First-principles data

crystal; symmetry; functional; remark; result
skutterudite cobalt triarsenide; -; optB86b-vdW; -; "unit cell volume 554.6 Å³; number of atoms in the cell 32; volume per atom 17.33 Å³"
Hf3S; R-3c; HSE12s+SOC; -; "unit cell volume (hexagonal axes, Z = 6) 498.3 Å³; volume per atom 20.76 Å³"
Pd2Se; P63/mmc; PET-MAD-S 1.6 (machine-learned potential); -; unit cell volume (Z = 2) 104.5 Å³
MgNbVO2F8; Cm; r2SCAN+D3(BJ); -; "unit cell volume 382.9 Å³; number of atoms in the cell 26; volume per atom 14.73 Å³"
Bi2SnAgTe4; P2/m; PBEsol; -; "unit cell volume 238.2 Å³; number of formula units Z 1"
hafnium orthosilicate; C2; PBEsol; -; "unit cell volume 550.6 Å³; number of atoms in the cell 24"
CaSn3Se4; Cmmm; PBEsol; -; "unit cell volume 421.8 Å³; number of atoms in the cell 16; volume per atom 26.36 Å³"
Al2Ru5Nb2Ti; P4/mmm; SOGGA; -; "unit cell volume 142.2 Å³; number of atoms in the cell 10"
CaNi2As2; I4/mmm; PBE; -; unit cell volume (Z = 2) 168.1 Å³
PdNbZr2; P4/mmm; MACE-MPA-0 (machine-learned potential); -; "unit cell volume (Z = 1) 78.11 Å³; volume per atom 19.53 Å³"
Rh2LiAs; Fm-3m; BLYP; -; "unit cell volume (Z = 4) 226.4 Å³; volume per atom 14.15 Å³"
K4BrCl3; Pm-3m; r2SCAN; -; "unit cell volume 259.9 Å³; number of formula units Z 1"
Bi2LuO4I; P4/mmm; r2SCAN; -; unit cell volume (8 atoms) 145.4 Å³
In2GeCl6; P-3m1; rev-vdW-DF2; -; "unit cell volume (9 atoms) 232.4 Å³; volume per atom 25.82 Å³"
Sn2LiAs2; C2/m; PET-MAD-S 1.6 (machine-learned potential); -; "unit cell volume 235.4 Å³; number of formula units Z 2; volume per atom 23.54 Å³"
Cu2LiF5; Cmcm; r2SCAN; -; "unit cell volume 383.0 Å³; number of atoms in the cell 32"
tungsten monoboride; Pnma; r2SCAN; -; "unit cell volume (8 atoms) 83.04 Å³; volume per atom 10.38 Å³"
Pt2Au2ZrO5; Pm; r2SCAN; -; "unit cell volume 1047 Å³; number of formula units Z 8"
TiCu2Sn; P4/mmm; r2SCAN+rVV10; -; "unit cell volume 60.85 Å³; number of formula units Z 1"
Cu2P2SeS; Cc; r2SCAN; -; "unit cell volume 436.1 Å³; number of formula units Z 4"
CH3CoNa3O7P2; P21/m; r2SCAN+rVV10; -; "unit cell volume 384.2 Å³; number of formula units Z 2; volume per atom 11.30 Å³"
Pt6MnZn5; Immm; HSE06; not the ground state; "unit cell volume 346.5 Å³; number of formula units Z 2; volume per atom 14.44 Å³"
Cu4Y3Ge4; Immm; PBEsol; -; unit cell volume (22 atoms) 376.0 Å³
barium disulfide; Immm; LDA; -; "unit cell volume 169.5 Å³; number of atoms in the cell 6; volume per atom 28.26 Å³"
Al4P3As; Cm; PET-OMAD-S (machine-learned potential); -; "unit cell volume 336.5 Å³; number of formula units Z 2"
Li4PdHg2Cd; R3m; r2SCAN; -; "unit cell volume (hexagonal axes, 24 atoms) 413.8 Å³; volume per atom 17.24 Å³"
B3N3H2; P21/m; r2SCAN+rVV10; -; "unit cell volume 138.1 Å³; number of formula units Z 2"
FeCu3S4; I-42m; r2SCAN; -; "unit cell volume 281.9 Å³; number of formula units Z 2"
Zn2AuAgY4; Pmm2; vdW-DF-C09; -; unit cell volume (8 atoms) 174.3 Å³
InYBa2Te5; Cmc21; HSE06; -; unit cell volume (Z = 4) 1330 Å³
tantalum(V) oxide; Cmmm; r2SCAN+rVV10; -; "unit cell volume (14 atoms) 192.1 Å³; volume per atom 13.72 Å³"
WTa2CN2; Amm2; PET-OMAD-S (machine-learned potential); -; "unit cell volume 135.0 Å³; number of atoms in the cell 12"